Simulation summary

- MgAg5 in #189: DFT (r2SCAN) (remark: metallic, and in good metals electrons carry most of the heat) electronic part of the thermal conductivity at 300 K derived from the electrical resistivity via the W–F law 220 W/mK, Pugh's ratio B/G 3.20, P-wave velocity VP 3.83 km/s, shear-wave speed cs 1.80 km/s, Debye velocity 2.02 km/s, Debye temperature (ΘD) 233 K, minimum lattice contribution to the thermal conductivity 0.62 W/mK